Calculated properties

Task: estimate the r2SCAN+rVV10 with HSE06 band edges result for a CrSb(101̄1) (P6₃/mmc)/TlBr(110) (Pm3̄m) stack, lattice match 2 (remark: this method failed a lab check: a barrier's change between two metals on one substrate).
Answer: n-type Schottky barrier 0.0950 eV and p-type Schottky barrier 1.76 eV

Task: estimate the r2SCAN with HSE06 band edges result for the Mo₂B/AlN(101̄0) contact (remark: this method failed its lab check).
Answer: n-type Schottky barrier 2.78 eV and p-type Schottky barrier 2.83 eV

Task: estimate the r2SCAN with HSE06 band edges result for the PtGe/6H-SiC(0001) contact (remark: this method failed its lab check).
Answer: n-type Schottky barrier 1.26 eV and p-type Schottky barrier 1.65 eV

Q: What does r2SCAN with HSE06 band edges give for the IrSi/In₂AsP(110) contact (remark: this method failed a lab check: a barrier's change between two contacts on one III–V crystal; this method failed a lab check: a barrier's change between two nitrides or other such compounds on Si or Ge)?
A: The n-type Schottky barrier is 0.00638 eV and the p-type Schottky barrier is 0.744 eV.

Task: estimate the r2SCAN with HSE06 band edges result for the MoNi₃/BAs(001) contact (remark: this method failed its lab check).
Answer: n-type Schottky barrier 1.37 eV and p-type Schottky barrier 0.39 eV

Task: estimate the r2SCAN+rVV10 with HSE06 band edges result for I41md TaAs(001) on Pm-3m SrTiO3(100) (remark: this method failed a lab check: a barrier's change between two metals on one substrate).
Answer: n-type Schottky barrier 0.296 eV and p-type Schottky barrier 3.04 eV

Q: What does r2SCAN+rVV10 with HSE06 band edges give for Pnma IrGe(001) on Cmc21 Bi2SiO5(100) (remark: this method failed a lab check: a barrier's change between two metals on one substrate)?
A: The n-type Schottky barrier is 1.40 eV and the p-type Schottky barrier is 2.34 eV.

Task: estimate the r2SCAN+rVV10 with HSE06 band edges result for TiN(110)/monolayer MoSe₂ (remark: this method failed a lab check: a barrier's change between two contacts, against spectra).
Answer: n-type Schottky barrier 0.441 eV and p-type Schottky barrier 1.36 eV

Q: What does r2SCAN+rVV10 with HSE06 band edges give for a LaZn₅(101̄0) (P6/mmm)/Ga₂AsP(001) (P4̄m2) [zincblende (100)] stack (remark: this method failed a lab check: a barrier's change between two metals on one substrate)?
A: The n-type Schottky barrier is 1.15 eV and the p-type Schottky barrier is 0.607 eV.

Q: What does r2SCAN+rVV10 with HSE06 band edges give for monolayer WS2 on ZrSiSe (remark: this method failed a lab check: a barrier's change between two contacts, against spectra)?
A: The n-type Schottky barrier is 1.14 eV and the p-type Schottky barrier is 0.925 eV.

Task: estimate the r2SCAN+rVV10 with HSE06 band edges result for a ZrTe₃(001) (P2₁/m)/FeS₂(100) (Pa3̄) stack (remark: this method failed a lab check: a barrier's change between two metals on one substrate).
Answer: n-type Schottky barrier 0.92 eV and p-type Schottky barrier 1.31 eV

Q: What does r2SCAN with HSE06 band edges give for the Nb₃Au/AlN(0001) contact (remark: this method failed its lab check)?
A: The n-type Schottky barrier is 2.48 eV and the p-type Schottky barrier is 3.13 eV.

Q: What does r2SCAN+rVV10 with HSE06 band edges give for the baddeleyite-type HfO₂(1̄11)/CuPd(110) interface?
A: The n-type Schottky barrier is 2.30 eV.

Task: estimate the r2SCAN+rVV10 with HSE06 band edges result for a Co₂MnSn(100) (Fm3̄m)/Ba₂In₂O₅(100) (Ima2) stack (remark: this method failed a lab check: a barrier's change between two metals on one substrate).
Answer: n-type Schottky barrier 0.30 eV and p-type Schottky barrier 1.87 eV

Task: estimate the r2SCAN with HSE06 band edges result for the YIn₃/4H-SiC(0001̄) contact (remark: this method failed its lab check).
Answer: n-type Schottky barrier 2.82 eV and p-type Schottky barrier 0.31 eV

Q: What does r2SCAN+rVV10 with HSE06 band edges give for a BaMoO₃(100) (Pm3̄m)/Ba₃Nb₂O₈(011̄2) (R3̄m) stack (remark: this method failed a lab check: a barrier's change between two metals on one substrate)?
A: The n-type Schottky barrier is 1.82 eV and the p-type Schottky barrier is 4.37 eV.

Task: estimate the r2SCAN+rVV10 with HSE06 band edges result for a CoSi(110) (P2₁3)/CuAlTe₂(110) (I4̄2d) stack (remark: this method failed a lab check: a barrier's change between two metals on one substrate).
Answer: n-type Schottky barrier 1.45 eV and p-type Schottky barrier 0.66 eV

Task: estimate the r2SCAN+rVV10 with HSE06 band edges result for P6422 TaSi2(10-11) on P42/mnm TiO2(100) (remark: this method failed a lab check: a barrier's change between two metals on one substrate).
Answer: n-type Schottky barrier 0.45 eV and p-type Schottky barrier 2.93 eV

Task: estimate the r²SCAN result for C impurity on the Si site at the interface between C54-phase TiSi₂(111) and Si(001) (2D concentration of 1.12×10¹⁴ atoms per cm²) (remark: another sort of site lies lower; a lone dopant may differ; an idealized interface; this method failed its lab check).
Answer: barrier height for electrons (ΦB,n) 0.33 eV and p-type SBH 0.45 eV

Task: estimate the r2SCAN+rVV10 with HSE06 band edges result for a V₂AlC(101̄0) (P6₃/mmc)/MgTe₂O₅(110) (Pbcn) stack (remark: this method failed a lab check: a barrier's change between two metals on one substrate).
Answer: n-type Schottky barrier 3.00 eV and p-type Schottky barrier 0.27 eV

Q: What does r2SCAN with HSE06 band edges give for ZrSi on InGaP2(110) (remark: this method failed a lab check: a barrier's change between two contacts on one III–V crystal; this method failed a lab check: a barrier's change between two nitrides or other such compounds on Si or Ge)?
A: The n-type Schottky barrier is 0.87 eV and the p-type Schottky barrier is 0.86 eV.

Task: estimate the r2SCAN+rVV10 with HSE06 band edges result for a LaSb(100) (Fm3̄m)/HgI₂(001) (P4₂/nmc) stack (remark: this method failed a lab check: a barrier's change between two metals on one substrate).
Answer: n-type Schottky barrier 0.253 eV and p-type Schottky barrier 1.52 eV

Q: What does r²SCAN give for C in place of Si at the interface of IrSi(001) on Si(111) (1.3×10¹⁴ per cm²) (remark: another sort of site lies lower; an idealized interface; this method failed its lab check)?
A: The barrier height for electrons (ΦB,n) is 0.61 eV and the p-type SBH is 0.17 eV.

Q: What does r2SCAN+rVV10 with HSE06 band edges give for a TaAs(103) (I4₁md)/Al₂O₃(100) (C2/m) stack (remark: this method failed a lab check: a barrier's change between two metals on one substrate)?
A: The n-type Schottky barrier is 3.42 eV and the p-type Schottky barrier is 3.21 eV.